According to r²SCAN, La4MgRh in F-43m has an elastic tensor component C11 of 61.2 GPa, an elastic tensor component C12 of 34.2 GPa and an elastic tensor component C44 of 19.8 GPa.
At the r²SCAN level, InGa5 in Cmmm shows an elastic tensor component C44 of 15.7 GPa, an elastic tensor component C55 of 1.7 GPa and an elastic tensor component C66 of -0.5 GPa.
According to r²SCAN, Mn4PdS8 in C2/m has an elastic tensor component C44 of 22.6 GPa, an elastic tensor component C55 of 13.5 GPa, an elastic tensor component C66 of 43.7 GPa, an elastic tensor component C15 of 4.9 GPa, an elastic tensor component C25 of -4.6 GPa and an elastic tensor component C35 of 3.8 GPa.
According to r²SCAN, CsPd2F5 in Imma has an elastic tensor component C11 of 43.2 GPa, an elastic tensor component C12 of 31.6 GPa, an elastic tensor component C13 of 24.3 GPa, an elastic tensor component C22 of 95.7 GPa, an elastic tensor component C23 of 34.5 GPa and an elastic tensor component C33 of 62.3 GPa.
At the r²SCAN level, monoclinic Au2Sr3Ba2 in C2/m shows an elastic tensor component C44 of 10.8 GPa, an elastic tensor component C55 of 8.7 GPa, an elastic tensor component C66 of 11.1 GPa, an elastic tensor component C15 of 3.9 GPa, an elastic tensor component C25 of -0.5 GPa and an elastic tensor component C35 of -1.0 GPa.
At the r²SCAN level, monoclinic Pd8SiAs2 in C2/m shows an elastic tensor component C11 of 200 GPa, an elastic tensor component C12 of 135 GPa, an elastic tensor component C13 of 128 GPa, an elastic tensor component C22 of 229 GPa, an elastic tensor component C23 of 161 GPa and an elastic tensor component C33 of 208 GPa.
According to r2SCAN+rVV10, triclinic C14H18CuN4O14 in P-1 has an elastic tensor component C45 of 6.1 GPa, an elastic tensor component C46 of 1.9 GPa and an elastic tensor component C56 of 2.0 GPa.
According to r²SCAN, Ta5Mo4 in P-3m1 has an elastic tensor component C11 of 307 GPa, an elastic tensor component C12 of 201 GPa, an elastic tensor component C13 of 185 GPa, an elastic tensor component C33 of 345 GPa, an elastic tensor component C44 of 90.3 GPa and an elastic tensor component C14 of -26.5 GPa.
At the r²SCAN level, tetragonal Cu4SrP3 in P4/mmm shows an elastic tensor component C11 of 191 GPa, an elastic tensor component C12 of 52.1 GPa, an elastic tensor component C13 of 71.6 GPa, an elastic tensor component C33 of 168 GPa, an elastic tensor component C44 of 62.0 GPa and an elastic tensor component C66 of 40.0 GPa.
At the r²SCAN level, rhombohedral AlZnCuSr in R3m shows an elastic tensor component C11 of 143 GPa, an elastic tensor component C12 of 37.3 GPa, an elastic tensor component C13 of 15.8 GPa, an elastic tensor component C33 of 86.5 GPa, an elastic tensor component C44 of 14.5 GPa and an elastic tensor component C14 of 1.8 GPa.
According to r2SCAN+rVV10, monoclinic Au2GeTe2 in P21/c has an elastic tensor component C44 of 19.5 GPa, an elastic tensor component C55 of 4.6 GPa, an elastic tensor component C66 of 5.7 GPa, an elastic tensor component C15 of -4.8 GPa, an elastic tensor component C25 of -0.7 GPa and an elastic tensor component C35 of -2.0 GPa.
At the r²SCAN level, triclinic WLuO4Cl in P-1 shows an elastic tensor component C44 of 32.8 GPa, an elastic tensor component C55 of 23.6 GPa, an elastic tensor component C66 of 44.4 GPa, an elastic tensor component C14 of -4.3 GPa, an elastic tensor component C15 of -6.7 GPa and an elastic tensor component C16 of 16.6 GPa.